Q: What does DFT (r2SCAN) give for Y4BiSe2 [Cmcm]?
A: The magnetic moment per formula unit is 0.00 μB.